First-principles data

crystal & space group & method & result \\
\hline
NiPa2SbP & P6_3/mmc & DFT-r2SCAN & unit cell volume 213.9 Å³; number of formula units Z 2 \\
Zn2Au2LuMg & P-3m1 & DFT-PBEsol & conventional cell volume 107.5 Å³; number of formula units Z 1; volume per atom 17.92 Å³ \\
Y3CdN & Pmmm & DFT-HSE06 & volume of the conventional unit cell (5 atoms) 114.1 Å³ \\
ScBa2O3 & Immm & r2SCAN+SOC & unit cell volume (12 atoms) 221.4 Å³ \\
Ti2MoZrSi4 & Pmmm & PET-OMat-S (machine-learned potential) & volume of the unit cell 124.5 Å³; number of atoms in the cell 8; volume per atom 15.57 Å³ \\
Pb3Ca & Pm-3m & DFT-PBE & cell volume 121.9 Å³; number of formula units Z 1; volume per atom 30.48 Å³ \\
Al2CaGe2O8 & P-1 & r2SCAN+rVV10 & unit cell volume (52 atoms) 705.6 Å³ \\
InGa2P3 & C2 & DFT-HSE06 & volume of the unit cell (24 atoms) 528.9 Å³; volume per atom 22.04 Å³ \\
Rh2Sn3Pb & Fmm2 & DFT-HSE06 & unit-cell volume 480.1 Å³; number of formula units Z 4 \\
ZrOCN2 & Imm2 & rev-vdW-DF2 & unit-cell volume 158.4 Å³; number of formula units Z 2 \\
Zr2TiHf5O2 & I4/mmm & DFT-PBEsol & cell volume 345.4 Å³; number of formula units Z 2 \\
CdMgTe2 & R3m & SevenNet-l3i5 (machine-learned potential) & unit-cell volume (hexagonal axes) 426.0 Å³; number of formula units Z 3 \\
Ga4N2PAs & Cm & MACE-MPA-0 (machine-learned potential) & volume of the conventional unit cell (Z = 2) 267.0 Å³ \\
Hg2Zn2SSe3 & P-42_1m & DFT (LDA) & unit-cell volume 382.9 Å³; number of formula units Z 2 \\
W2ScKO8 & P-3m1 & DFT-HSE06 & unit cell volume (Z = 1) 215.5 Å³ \\
In2Al4P5As & P3m1 & DFT-r2SCAN & unit-cell volume (Z = 1) 271.2 Å³ \\
LaBr2Cl & Cmcm & HISS & unit cell volume (Z = 4) 529.4 Å³ \\
Rb3LaF6 & P42/mcm & DFT-r2SCAN & unit cell volume (Z = 2) 409.4 Å³ \\
zinc blende MgSe & - & DFT-r2SCAN & unit-cell volume (8 atoms) 209.4 Å³ \\
TiCu2Co & P4mm & DFT-PBEsol & unit cell volume (Z = 1) 48.43 Å³ \\
Mg2SrBaGe2 & Pmn2_1 & DFT-PBE & cell volume (12 atoms) 331.6 Å³ \\
AlCu2Ru & P-3m1 & DFT-PBEsol & unit cell volume 50.97 Å³; number of formula units Z 1 \\
C4F6 & R-3m & r2SCAN+D3(BJ) & volume of the unit cell (hexagonal axes, Z = 3) 408.8 Å³ \\
MgSnO3 & R32 & rigid-ion Morse (force field) & unit cell volume (hexagonal axes) 340.7 Å³; number of formula units Z 6 \\
In2Pd3 & Fddd & SevenNet-l3i5 (machine-learned potential) & volume of the conventional unit cell (Z = 8) 727.9 Å³ \\
Pd4Sm3As4 & Immm & DFT-r2SCAN & unit cell volume (22 atoms) 425.7 Å³ \\
TlYS2 & P6_3/mmc & PET-OMAD-S (machine-learned potential) & cell volume V (8 atoms) 199.8 Å³ \\
V4N & P3_121 & DFT-r2SCAN & cell volume 175.3 Å³; number of atoms in the cell 15 \\
D019 Al3Y & P6_3/mmc & DFT-PBEsol & unit cell volume 153.5 Å³; number of atoms in the cell 8 \\
Hf3TaN4 & P4/mmm & rev-vdW-DF2 & conventional cell volume (Z = 1) 89.98 Å³ \\
ZnHgCdS3 & Pmm2 & DFT-r2SCAN & unit-cell volume 281.4 Å³; number of atoms in the cell 12 \\
Ca4SeSF4 & Cmmm & WC & volume of the conventional unit cell (20 atoms) 332.7 Å³; volume per atom 16.64 Å³ \\